* B32 GaLi: DFT-PBE magnetic moment per formula unit 0.00 μB